Computed values

orthorhombic Al4FeSr (Pmma); DFT-r2SCAN; average Bader volume per Sr atom: 19.6 Å^3; average Bader volume per Fe atom: 31.5 Å^3; average Bader volume per Al atom: 16.3 Å^3
cubic Rb2SeBr6 (Fm-3m); r²SCAN+rVV10; average Bader volume per Rb atom: 28.4 Å^3; average Bader volume per Se atom: 15.6 Å^3; average Bader volume per Br atom: 35.7 Å^3
C7H5Br2O2Re (P21/m); r²SCAN+rVV10; average Bader volume per Re atom: 14.1 Å^3; average Bader volume per H atom: 5.9 Å^3; average Bader volume per C atom: 10.1 Å^3; average Bader volume per O atom: 20.1 Å^3; average Bader volume per Br atom: 35.9 Å^3
orthorhombic Hf2BC (Cmcm); DFT-r2SCAN; average Bader volume per Hf atom: 12.4 Å^3; average Bader volume per B atom: 12.4 Å^3; average Bader volume per C atom: 14.2 Å^3
BaSnTe2F (P4/nmm); r²SCAN+rVV10; average Bader volume per Ba atom: 25.1 Å^3; average Bader volume per Sn atom: 24.1 Å^3; average Bader volume per Te atom: 40.7 Å^3; average Bader volume per F atom: 14.9 Å^3
hexagonal Al3Zr5Mg (P6_3/mcm); DFT-r2SCAN; average Bader volume per Mg atom: 7.3 Å^3; average Bader volume per Zr atom: 19.0 Å^3; average Bader volume per Al atom: 26.1 Å^3
trigonal NiTeSe (P3m1); r²SCAN+rVV10; average Bader volume per Ni atom: 11.6 Å^3; average Bader volume per Te atom: 25.9 Å^3; average Bader volume per Se atom: 23.0 Å^3
orthorhombic AuSr2Ge3 (Fmmm); DFT-r2SCAN; average Bader volume per Sr atom: 19.8 Å^3; average Bader volume per Au atom: 30.4 Å^3; average Bader volume per Ge atom: 26.7 Å^3
monoclinic BiAg3Y2S6 (C2/m); DFT-r2SCAN; average Bader volume per Ag atom: 19.0 Å^3; average Bader volume per Y atom: 14.4 Å^3; average Bader volume per Bi atom: 21.2 Å^3; average Bader volume per S atom: 25.6 Å^3
triclinic C13H16ClN3O2S (P-1); r²SCAN+rVV10; average Bader volume per C atom: 9.3 Å^3; average Bader volume per H atom: 5.4 Å^3; average Bader volume per O atom: 17.7 Å^3; average Bader volume per N atom: 13.4 Å^3; average Bader volume per S atom: 31.0 Å^3; average Bader volume per Cl atom: 30.2 Å^3
Am5CmN6 (C2/m); DFT-r2SCAN; average Bader volume per Am atom: 18.0 Å^3; Bader basin volume averaged over Cm sites: 17.7 Å^3; average Bader volume per N atom: 13.4 Å^3
monoclinic Au8Mg2Ca (C2/m); DFT-r2SCAN; average Bader volume per Ca atom: 11.7 Å^3; average Bader volume per Mg atom: 5.6 Å^3; average Bader volume per Au atom: 22.1 Å^3
trigonal Mo2TlKO8 (P-3m1); DFT-r2SCAN; average Bader volume per K atom: 20.0 Å^3; average Bader volume per Tl atom: 15.3 Å^3; average Bader volume per Mo atom: 11.4 Å^3; average Bader volume per O atom: 18.9 Å^3
monoclinic HgPb2S3 (C2/m); r²SCAN+rVV10; average Bader volume per Pb atom: 24.4 Å^3; average Bader volume per Hg atom: 22.5 Å^3; average Bader volume per S atom: 26.4 Å^3
Tl2ZnSnBr6 (R-3); r²SCAN+rVV10; average Bader volume per Tl atom: 33.6 Å^3; average Bader volume per Zn atom: 11.5 Å^3; average Bader volume per Sn atom: 22.5 Å^3; average Bader volume per Br atom: 35.3 Å^3
rhombohedral HgGe2I4 (R-3m); r²SCAN+rVV10; average Bader volume per Hg atom: 43.0 Å^3; average Bader volume per Ge atom: 19.1 Å^3; average Bader volume per I atom: 42.2 Å^3
tetragonal ZnCu2SbS4 (I-42m); DFT-r2SCAN; average Bader volume per Cu atom: 13.9 Å^3; average Bader volume per Zn atom: 13.3 Å^3; average Bader volume per Sb atom: 23.1 Å^3; average Bader volume per S atom: 24.8 Å^3
tetragonal Rh4TiMg2Ge (P4/mmm); DFT-r2SCAN; average Bader volume per Mg atom: 4.8 Å^3; average Bader volume per Ti atom: 9.4 Å^3; average Bader volume per Rh atom: 20.1 Å^3; average Bader volume per Ge atom: 14.0 Å^3
orthorhombic Ti2YO5 (Pmmn); r²SCAN+U; average Bader volume per Y atom: 12.5 Å^3; average Bader volume per Ti atom: 8.3 Å^3; average Bader volume per O atom: 14.5 Å^3
orthorhombic GaAg5Pd2 (Pbam); DFT-r2SCAN; average Bader volume per Pd atom: 17.5 Å^3; average Bader volume per Ag atom: 16.5 Å^3; average Bader volume per Ga atom: 13.4 Å^3
tetragonal Be2Rh2Li (P4/mbm); DFT-r2SCAN; average Bader volume per Li atom: 2.9 Å^3; average Bader volume per Rh atom: 23.1 Å^3; average Bader volume per Be atom: 2.4 Å^3
Cu7Ag (Cmmm); DFT-r2SCAN; average Bader volume per Cu atom: 11.7 Å^3; average Bader volume per Ag atom: 15.4 Å^3
Mn9Fe4O24 (Cm); r²SCAN+U; average Bader volume per Mn atom: 6.8 Å^3; average Bader volume per Fe atom: 8.1 Å^3; average Bader volume per O atom: 13.2 Å^3
orthorhombic In7Ni2Mg3 (Cmmm); DFT-r2SCAN; average Bader volume per Mg atom: 7.8 Å^3; average Bader volume per Ni atom: 19.1 Å^3; average Bader volume per In atom: 27.8 Å^3